Simulation summary

SnGe6Si [P3m1, No. 156]; r2SCAN meta-GGA; unit-cell volume 191.1 Å³; number of formula units Z 1; volume per atom 23.89 Å³